Simulation summary

1. calcium ferrite in Cmcm: r²SCAN+U shifted to the HSE06 gap index of refraction along a at a wavelength of 589 nm 2.36, index of refraction for b-polarized light (589 nm) 2.30, refractive index along the c axis at 589 nm 2.31
2. CsRbTcF6 in P-31c: r²SCAN shifted to the HSE06 gap no(589 nm) 1.47, refractive index along the c axis at 589 nm 1.46
3. NaTlCaCl6 in P-31c: r²SCAN+rVV10 shifted to the HSE06 gap no(589 nm) 1.85, refractive index along the c axis at 589 nm 1.83
4. C8H10Br2Cl4N6O2Pd in P-1: r²SCAN+rVV10 shifted to the HSE06 gap n(589 nm) at 24° from the a axis 1.66, refractive index (589 nm, 11° from c) 1.87, 589 nm refractive index along an indicatrix axis inclined at 28° to b 2.03
5. Li2SrMnCl8 in P-1: r²SCAN+U+rVV10 shifted to the HSE06 gap 589 nm refractive index along an indicatrix axis inclined at 48° to b 2.02, n(589 nm) at 43° from the a axis 2.14, n(589 nm) at 48° from the a axis 2.28
6. K2RaSnPo4 in I-42m: r²SCAN+rVV10 shifted to the HSE06 gap no(589 nm) 4.48, refractive index along the c axis at 589 nm 3.85
7. Ba3Ti4Ta4O21 in C2/c: r²SCAN shifted to the HSE06 gap index of refraction for b-polarized light (589 nm) 2.21, n(589 nm) at 30° from the a axis 2.22, refractive index (589 nm, 30° from c) 2.24
8. C12H24Br8Fe3N24 in P-3: r²SCAN+rVV10 shifted to the HSE06 gap no(589 nm) 1.81, refractive index along the c axis at 589 nm 1.75
9. TlCeF5 in Immm: r²SCAN shifted to the HSE06 gap index of refraction along a at a wavelength of 589 nm 1.52, index of refraction for b-polarized light (589 nm) 1.61, refractive index along the c axis at 589 nm 1.68
10. V4S9Br4 in P4/nmm: r²SCAN+rVV10 shifted to the HSE06 gap no(589 nm) 3.00, refractive index along the c axis at 589 nm 2.36
11. FeAl2F9 in P-3m1: r²SCAN+U shifted to the HSE06 gap no(589 nm) 1.41, refractive index along the c axis at 589 nm 1.42
12. Sr3Sn2 in P43212: r²SCAN shifted to the HSE06 gap no(589 nm) 3.38, refractive index along the c axis at 589 nm 2.88
13. C14H13N3O8 in P-1: r²SCAN+rVV10 shifted to the HSE06 gap 589 nm refractive index along an indicatrix axis inclined at 39° to b 1.56, refractive index (589 nm, 24° from c) 2.10, n(589 nm) at 38° from the a axis 2.69
14. Ba2InSbSe5 in Cmc21: r²SCAN+rVV10 shifted to the HSE06 gap index of refraction along a at a wavelength of 589 nm 3.42, index of refraction for b-polarized light (589 nm) 3.02, refractive index along the c axis at 589 nm 3.32
15. SrUNbO6 in P-31c: r²SCAN+U shifted to the HSE06 gap no(589 nm) 2.13, refractive index along the c axis at 589 nm 1.90
16. Mn3Cr2V(PO4)6 in P1: r²SCAN+U shifted to the HSE06 gap refractive index (589 nm, 41° from c) 1.93, n(589 nm) at 22° from the a axis 2.00, 589 nm refractive index along an indicatrix axis inclined at 45° to b 2.07